Computed values

Q: What does r2SCAN give for Sc3Ti5SbO16 (space group C2/m)?
A: The cell volume V is 1255 Å³, the number of formula units Z is 4 and the volume per atom is 12.55 Å³.

Task: estimate the MACE-MPA-0 (machine-learned potential) result for LaGa2Al2 (space group Fmmm).
Answer: unit cell volume (Z = 4) 405.6 Å³

Q: What does r2SCAN give for La2Co3NiP4 (space group P-4m2)?
A: The unit-cell volume is 151.7 Å³, the number of formula units Z is 1 and the volume per atom is 15.17 Å³.

Task: estimate the r2SCAN result for FrUTaO6 (space group P2/c).
Answer: volume of the unit cell 634.3 Å³ and number of atoms in the cell 36

Q: What does r2SCAN give for CrFe2Ru (space group I-4m2) (remark: doubtful)?
A: The unit cell volume (Z = 2) is 103.4 Å³.

Task: estimate the r2SCAN+D4 result for AuTe2Br (space group Cmcm).
Answer: conventional cell volume (16 atoms) 466.9 Å³

Task: estimate the PBEsol result for ordered PbZr0.5Ti0.5O3 (space group Pmm2).
Answer: unit cell volume (10 atoms) 135.4 Å³

Q: What does PBEsol give for CaAu5 (space group F-43m)?
A: The conventional cell volume is 460.1 Å³ and the number of atoms in the cell is 24.

Task: estimate the r2SCAN+rVV10 result for Sr3Al2Sb4 (space group C2/c).
Answer: conventional cell volume 1166 Å³, number of formula units Z 4 and volume per atom 32.39 Å³

Task: estimate the r2SCAN result for Co5Ni2 (space group C2/m).
Answer: volume of the conventional unit cell 149.0 Å³, number of formula units Z 2 and volume per atom 10.64 Å³

Q: What does r2SCAN give for MgInSnBi (space group P4mm)?
A: The cell volume V is 108.6 Å³ and the number of atoms in the cell is 4.

Q: What does r2SCAN give for LiF (lithium fluoride) (space group Cmc2_1)?
A: The unit cell volume (24 atoms) is 241.0 Å³ and the volume per atom is 10.04 Å³.

Task: estimate the r2SCAN result for Ni3Al2Si3 (space group R3m).
Answer: conventional cell volume (hexagonal axes, Z = 3) 310.1 Å³

Q: What does HISS give for ordered In0.8Al0.2Sb (space group R3m)?
A: The conventional cell volume (hexagonal axes, 30 atoms) is 997.3 Å³.

Q: What does r2SCAN give for CuBeGaSe3 (space group Cm)?
A: The volume of the conventional unit cell (12 atoms) is 242.2 Å³.

Task: estimate the PET-OMat-S (machine-learned potential) result for ordered NiGe0.25Si0.75 (space group Pm).
Answer: cell volume 99.96 Å³ and number of atoms in the cell 8